Computed values

We ran DFT (r2SCAN) on YMg2Ir [No. 63] and found that its plasma frequency is 3.87 eV, its Fermi-surface rms average of v_F is 4.71 ×10⁵ m/s, its ρ_0 × λ is 16.3 ×10⁻¹⁶ Ω m², its minimum unscreened plasma frequency is 3.21 eV, its maximum plasma energy ħω_p is 4.32 eV and its resistivity scaling figure of merit ρλ for the best axis is 13.2 ×10⁻¹⁶ Ω m².